{"formula": "La₃PdO₆", "sg": "R3̄", "case": "T/K = 300", "xc": "r²SCAN", "cubic force at classical thermal amplitudes (% of harmonic)": 15, "four-phonon percentage of the total scattering rate of heat-carrying phonons": 4, "Wigner coherence term as a percentage of total κL": 8}
{"formula": "Ga7S10", "sg": "R32", "case": "holes", "xc": "HSE06 + spin-orbit coupling", "remark": "The holes are so heavy that they may hop rather than move in bands, which the calculation assumes", "(S²σ/τ)_max at room temperature [×10¹⁰ W/(m K² s)]": 4.7, "(S²σ/τ)_max at T = 600 K [×10¹⁰ W/(m K² s)]": 9.0, "(S²σ/τ)_max at T = 900 K [×10¹⁰ W/(m K² s)]": 13}